Ag3VO4 (space group C2/c), (11-1) surface, ending in half a plane of Ag over O, from the bulk band edges by HSE → surface IP 6.23 eV
Ba2Y2O5 (space group C2/m) by r²SCAN → energy separation between the two highest valence bands 0.37 eV
Sc2S2Se (space group Immm), (100) surface plane, 3.7 Å thick film by r²SCAN → surface IP 5.87 eV
Mg2MnNpO8 (space group Cmmm) by r²SCAN → net magnetic moment μ 0.17 μ_B/atom
RbNaSe3 (space group Cmc21) by HSE → computed minimum direct band gap 1.88 eV, computed band gap with SOC 1.76 eV
Zr4Cd2GaN2 (space group R3m) by r²SCAN → average volume per atom 17.3 Å³ per atom
Pmn21 Te2SO7(010) on F-43m BAs(110) by r2SCAN+rVV10 with HSE06 band edges → VBM of the film relative to the substrate -1.94 eV, CBM of the film relative to the substrate 1.13 eV
ZnSb(001) on top of Bi2O2S(110) by r2SCAN+rVV10 with HSE06 band edges → VBM of the film relative to the substrate 1.87 eV, CBM of the film relative to the substrate 1.19 eV
La2YIr9 (space group R-3m) by r²SCAN → computed band gap with SOC 0.00 eV
Bi2In4S9(100) grown on In4Se3(100) by r2SCAN+rVV10 → W_sep 0.421 J/m2, d_min (film–substrate) 2.66 Å, potential step due to the interface dipole -0.432 eV
AlCrP2O2N4 (space group P-1), temperature: 300, grain: 20 by r²SCAN → four-phonon contribution to the total scattering rate of heat-carrying phonons at 300 K (BTE, r2SCAN) 1.9 %, κ-weighted median phonon MFP (r2SCAN, BTE, 300 K) 149.7 nm
RbLi5H4At2 (space group C222) by r²SCAN → lowest q = 0 optical phonon frequency ν_opt (minus sign if imaginary) -272.1 cm-1, relative permittivity εr (electronic contribution, averaged over directions) 3.970, n_avg (long-wavelength limit, mean over directions) 1.993